{"formula": "YNi2Zn", "sg": "R-3m", "xc": "BLYP", "formation energy [eV/atom]": -0.48}
{"formula": "C18H17N3S2", "sg": "P21", "xc": "r2SCAN+rVV10", "formation energy [eV/atom]": 0.01}
{"formula": "Tl2SnF4", "sg": "P21/m", "xc": "r2SCAN", "formation energy [eV/atom]": -2.09}
{"formula": "HfZrSn", "sg": "P4/nmm", "xc": "HSE06", "formation energy [eV/atom]": -0.45}
{"formula": "LaTh3Se4", "sg": "Cmmm", "xc": "r2SCAN+rVV10", "formation energy [eV/atom]": -1.86}
{"formula": "cubic perovskite strontium germanate", "xc": "r2SCAN", "formation energy [eV/atom]": -2.44}
{"formula": "Ag5InSn", "sg": "P21/m", "xc": "r2SCAN", "formation energy [eV/atom]": -0.01}
{"formula": "NdTbCl3", "sg": "C2/m", "xc": "r2SCAN+rVV10", "formation energy [eV/atom]": -2.24}
{"formula": "Cs3Pb2F7", "sg": "I4/mmm", "xc": "r2SCAN", "formation energy [eV/atom]": -2.72}
{"formula": "Y4Zn2GaAl", "sg": "R-3m", "xc": "r2SCAN", "formation energy [eV/atom]": -0.49}
{"formula": "SbTeO", "sg": "I4/mmm", "xc": "HSE06", "remark": "doubtful: it includes the strain energy of another functional's geometry", "formation energy [eV/atom]": -0.45}
{"formula": "Hf3ZrPd2", "sg": "P4mm", "xc": "optB88-vdW", "remark": "doubtful: it includes the strain energy of another functional's geometry", "formation energy [eV/atom]": -0.53}
{"formula": "CdIn4As4Se", "sg": "R3m", "xc": "PET-OMAD-S (machine-learned potential)", "formation energy [eV/atom]": -0.26}
{"formula": "BaLaBiCuO5", "sg": "P4mm", "xc": "r2SCAN", "formation energy [eV/atom]": -2.17}
{"formula": "C12H10Cl2N6O8", "sg": "P-1", "xc": "r2SCAN+rVV10", "formation energy [eV/atom]": -0.01}
{"formula": "Sr4Sb2O", "sg": "I4mm", "xc": "SevenNet-l3i5 (machine-learned potential)", "formation energy [eV/atom]": -1.59}
{"formula": "Li3TlF6", "sg": "Pna21", "xc": "r2SCAN+rVV10", "formation energy [eV/atom]": -2.74}
{"formula": "YAg6Si2", "sg": "P4/mmm", "xc": "r2SCAN", "formation energy [eV/atom]": -0.20}
{"formula": "Ca4NdO5", "sg": "I4/m", "xc": "r2SCAN", "formation energy [eV/atom]": -3.11}
{"formula": "C6F4I2", "sg": "P21/c", "xc": "HSE06+D3(BJ)", "remark": "doubtful: it includes the strain energy of another functional's geometry", "formation energy [eV/atom]": -0.56}
{"formula": "Co6Zn3Si2Ge", "sg": "Cmmm", "xc": "MACE-MPA-0 (machine-learned potential)", "formation energy [eV/atom]": -0.28}
{"formula": "Ce2Dy6Lu4Pt3Al2Sn7O42", "sg": "P-3m1", "xc": "r2SCAN", "formation energy [eV/atom]": -2.76}
{"formula": "LaCu5Si", "sg": "I4/mcm", "xc": "r2SCAN", "formation energy [eV/atom]": -0.02}
{"formula": "CrGeO4", "sg": "Cmmm", "xc": "r2SCAN+U", "formation energy [eV/atom]": -1.96}